Computed values

LDA predicts that H2Hg2O3 (P-3m1, #164) has a unit cell volume (Z = 1) of 77.81 Å³.

BEEF-vdW gives Zr2NiSi2 (Immm, #71) a unit cell volume of 161.3 Å³ and a number of atoms in the cell of 10.

r2SCAN predicts that Mn2Ru3Zn (P-3m1, #164) (remark: doubtful) has a cell volume V (12 atoms) of 160.5 Å³.

PET-OMat-S (machine-learned potential) predicts that Ni2TeSe (P-6m2) has a unit cell volume (4 atoms) of 67.77 Å³.

PBEsol gives Cd2ZnO2Cl2 (C2/m) a cell volume of 238.5 Å³ and a number of formula units Z of 2.

LDA gives GeBiTe2Se (C2, #5) a conventional cell volume of 602.8 Å³ and a number of formula units Z of 4.

HSE06 predicts that LiSbS2 (I41/amd, #141) has a cell volume (16 atoms) of 320.0 Å³.

r²SCAN+rVV10 gives BaRh2Sn2 (I4/mmm, #139) a volume of the unit cell (10 atoms) of 238.4 Å³.

r2SCAN predicts that BiGaO3 (Cm, #8) has a unit cell volume of 130.3 Å³ and a number of formula units Z of 2.

LDA predicts that AgCuSi (F-43m) has a conventional cell volume (Z = 4) of 183.3 Å³ and a volume per atom of 15.27 Å³.

PBEsol predicts that Li2AgHF2 (P-3m1) has a conventional cell volume (Z = 1) of 59.57 Å³.

r2SCAN gives orthorhombic sodium borofluoride a volume of the unit cell (24 atoms) of 274.2 Å³.

r²SCAN+rVV10 gives BaFeAlSe4 (P-1) a unit cell volume of 382.3 Å³ and a number of atoms in the cell of 14.

PBE predicts that grattarolaite (Fe3PO7) (R3m, #160) (remark: not the ground state) has a unit cell volume (hexagonal axes) of 406.3 Å³ and a number of atoms in the cell of 33.

r²SCAN+rVV10 gives LaYO3 (lanthanum yttriate) (P63/mmc, #194) a cell volume of 165.7 Å³ and a number of atoms in the cell of 10.

r2SCAN predicts that SrPd4Si4 (P42/nmc, #137) has a unit cell volume of 303.5 Å³ and a number of atoms in the cell of 18.

r2SCAN gives AlP (aluminum monophosphide) (I-43d, #220) a volume of the unit cell of 474.5 Å³ and a number of atoms in the cell of 24.

r2SCAN predicts that Rb2AsCl5 (I4mm, #107) has a unit cell volume of 501.7 Å³ and a number of formula units Z of 2.

r2SCAN predicts that LaAg2ZnF8 (P-1, #2) has a volume of the conventional unit cell of 170.3 Å³, a number of atoms in the cell of 12 and a volume per atom of 14.19 Å³.

r2SCAN gives Pb4SF6 (P-43m, #215) a unit cell volume (11 atoms) of 217.7 Å³.

PBEsol predicts that Nb6C2ON3 (Cm, #8) has a conventional cell volume of 275.5 Å³, a number of atoms in the cell of 24 and a volume per atom of 11.48 Å³.

PBEsol gives HfRu2Ga (P4/mmm) a unit cell volume of 59.52 Å³, a number of formula units Z of 1 and a volume per atom of 14.88 Å³.

HSE06 gives FeRuPt4Ni4 (P4mm, #99) (remark: doubtful) a unit-cell volume (Z = 1) of 132.8 Å³.

PBE+D3 gives La10OSe14 (I41/acd, #142) a volume of the conventional unit cell of 5224 Å³ and a number of formula units Z of 8.

SevenNet-0 (machine-learned potential) predicts that SrPdSi2 (Cmcm, #63) has a unit cell volume of 330.7 Å³ and a number of atoms in the cell of 16.

PBEsol gives Fe3Co3Pt2 (P4mm, #99) a volume of the conventional unit cell (Z = 1) of 96.04 Å³.

r2SCAN gives GdInBi (Cmcm, #63) a conventional cell volume (24 atoms) of 715.4 Å³.

r2SCAN predicts that InAlPAs (Cc) has a volume of the unit cell of 386.2 Å³ and a number of atoms in the cell of 16.

PBEsol predicts that ordered InSb0.5As0.5 (P-4m2, #115) has a unit cell volume of 251.3 Å³ and a number of atoms in the cell of 8.

PBEsol predicts that Ca2MgCdN2I2 (Cmm2) has a unit cell volume of 407.3 Å³ and a number of formula units Z of 2.

PBEsol gives La3Cu2Sn2 (Immm) a cell volume (Z = 2) of 370.1 Å³ and a volume per atom of 26.44 Å³.

SevenNet-l3i5 (machine-learned potential) predicts that Rb2Cd8As5P (Pm, #6) has a conventional cell volume of 450.5 Å³ and a number of atoms in the cell of 16.